{"compound": "cubic Hf1 Sb1", "space_group": "P213", "method": "HSE06", "unit cell volume (8 atoms) [Å³]": 175.8}